First-principles data

Task: estimate the r2SCAN result for In6Ni6Sc (Immm, #71).
Answer: ω_p 3.36 eV, root mean square (RMS) electron velocity on the Fermi surface 3.64 ×10⁵ m/s, ρ_0λ product 17.5 ×10⁻¹⁶ Ω m², smallest principal plasma frequency 2.57 eV, maximum plasma frequency 4.50 eV and ρ × λ (best axis) 11.0 ×10⁻¹⁶ Ω m²

Task: estimate the r2SCAN result for Al3RuNb2 (P63/mmc, #194).
Answer: ω_p 3.37 eV, root mean square (RMS) electron velocity on the Fermi surface 3.28 ×10⁵ m/s, ρ_0λ product 15.5 ×10⁻¹⁶ Ω m², smallest principal plasma frequency 3.22 eV, maximum plasma frequency 3.65 eV and ρ × λ (best axis) 14.6 ×10⁻¹⁶ Ω m²

Q: What does r2SCAN give for ZnNi6Nb (P4/mmm, #123)?
A: The ω_p is 2.66 eV, the root mean square (RMS) electron velocity on the Fermi surface is 2.40 ×10⁵ m/s, the ρ_0λ product is 21.7 ×10⁻¹⁶ Ω m², the smallest principal plasma frequency is 2.19 eV, the maximum plasma frequency is 2.87 eV and the ρ × λ (best axis) is 20.2 ×10⁻¹⁶ Ω m².

Task: estimate the r2SCAN result for Rh4Mg9Sc11 (Cmmm, #65).
Answer: ω_p 2.44 eV, root mean square (RMS) electron velocity on the Fermi surface 2.48 ×10⁵ m/s, ρ_0λ product 22.3 ×10⁻¹⁶ Ω m², smallest principal plasma frequency 2.12 eV, maximum plasma frequency 2.85 eV and ρ × λ (best axis) 17.8 ×10⁻¹⁶ Ω m²

Q: What does r2SCAN give for TiMnCuS4 (Imma, #74)?
A: The ω_p is 1.50 eV, the root mean square (RMS) electron velocity on the Fermi surface is 2.37 ×10⁵ m/s, the ρ_0λ product is 57.0 ×10⁻¹⁶ Ω m², the smallest principal plasma frequency is 1.31 eV, the maximum plasma frequency is 1.67 eV and the ρ × λ (best axis) is 47.8 ×10⁻¹⁶ Ω m².

Q: What does r2SCAN give for SnTi3O (Cmcm, #63)?
A: The ω_p is 3.22 eV, the root mean square (RMS) electron velocity on the Fermi surface is 2.90 ×10⁵ m/s, the ρ_0λ product is 14.5 ×10⁻¹⁶ Ω m², the smallest principal plasma frequency is 2.47 eV, the maximum plasma frequency is 3.80 eV and the ρ × λ (best axis) is 10.9 ×10⁻¹⁶ Ω m².

Q: What does r2SCAN give for AlInCa2 (Amm2, #38)?
A: The ω_p is 4.21 eV, the root mean square (RMS) electron velocity on the Fermi surface is 6.94 ×10⁵ m/s, the ρ_0λ product is 20.5 ×10⁻¹⁶ Ω m², the smallest principal plasma frequency is 2.19 eV, the maximum plasma frequency is 6.41 eV and the ρ × λ (best axis) is 9.92 ×10⁻¹⁶ Ω m².

Task: estimate the r2SCAN result for Au2CuLa2 (C2/m, #12).
Answer: ω_p 3.31 eV, root mean square (RMS) electron velocity on the Fermi surface 3.66 ×10⁵ m/s, ρ_0λ product 18.2 ×10⁻¹⁶ Ω m², smallest principal plasma frequency 2.87 eV, maximum plasma frequency 3.84 eV and ρ × λ (best axis) 14.1 ×10⁻¹⁶ Ω m²

Q: What does r2SCAN give for Y2InAlC (P4/mmm)?
A: The ω_p is 2.77 eV, the root mean square (RMS) electron velocity on the Fermi surface is 5.21 ×10⁵ m/s, the ρ_0λ product is 35.2 ×10⁻¹⁶ Ω m², the smallest principal plasma frequency is 2.75 eV, the maximum plasma frequency is 2.77 eV and the ρ × λ (best axis) is 34.7 ×10⁻¹⁶ Ω m².

Q: What does r2SCAN give for In12La3Ca (P4/mmm, #123)?
A: The ω_p is 5.28 eV, the root mean square (RMS) electron velocity on the Fermi surface is 7.27 ×10⁵ m/s, the ρ_0λ product is 14.0 ×10⁻¹⁶ Ω m², the smallest principal plasma frequency is 5.06 eV, the maximum plasma frequency is 5.38 eV and the ρ × λ (best axis) is 13.5 ×10⁻¹⁶ Ω m².

Q: What does r2SCAN give for CoBiSe2 (R-3m, #166)?
A: The ω_p is 4.74 eV, the root mean square (RMS) electron velocity on the Fermi surface is 11.4 ×10⁵ m/s, the ρ_0λ product is 25.4 ×10⁻¹⁶ Ω m², the smallest principal plasma frequency is 1.46 eV, the maximum plasma frequency is 5.71 eV and the ρ × λ (best axis) is 17.6 ×10⁻¹⁶ Ω m².

Task: estimate the r2SCAN result for BiSrBa2O6 (P-31c, #163).
Answer: ω_p 0.72 eV, root mean square (RMS) electron velocity on the Fermi surface 0.79 ×10⁵ m/s, ρ_0λ product 85.6 ×10⁻¹⁶ Ω m², smallest principal plasma frequency 0.58 eV, maximum plasma frequency 0.94 eV and ρ × λ (best axis) 53.7 ×10⁻¹⁶ Ω m²

Task: estimate the r2SCAN result for InPtMgCa (Cmc21, #36).
Answer: ω_p 4.08 eV, root mean square (RMS) electron velocity on the Fermi surface 5.94 ×10⁵ m/s, ρ_0λ product 19.5 ×10⁻¹⁶ Ω m², smallest principal plasma frequency 2.49 eV, maximum plasma frequency 4.74 eV and ρ × λ (best axis) 13.7 ×10⁻¹⁶ Ω m²

Task: estimate the r2SCAN result for V9Ta4 (R-3m, #166).
Answer: ω_p 2.54 eV, root mean square (RMS) electron velocity on the Fermi surface 1.94 ×10⁵ m/s, ρ_0λ product 17.3 ×10⁻¹⁶ Ω m², smallest principal plasma frequency 2.04 eV, maximum plasma frequency 2.75 eV and ρ × λ (best axis) 15.5 ×10⁻¹⁶ Ω m²

Q: What does r2SCAN give for La4NS3 (I4/mmm, #139)?
A: The ω_p is 4.77 eV, the root mean square (RMS) electron velocity on the Fermi surface is 6.87 ×10⁵ m/s, the ρ_0λ product is 15.5 ×10⁻¹⁶ Ω m², the smallest principal plasma frequency is 4.26 eV, the maximum plasma frequency is 5.01 eV and the ρ × λ (best axis) is 14.1 ×10⁻¹⁶ Ω m².

Q: What does r2SCAN give for Ga2CoV (P4/mmm, #123)?
A: The ω_p is 3.50 eV, the root mean square (RMS) electron velocity on the Fermi surface is 3.78 ×10⁵ m/s, the ρ_0λ product is 16.2 ×10⁻¹⁶ Ω m², the smallest principal plasma frequency is 3.40 eV, the maximum plasma frequency is 3.70 eV and the ρ × λ (best axis) is 15.6 ×10⁻¹⁶ Ω m².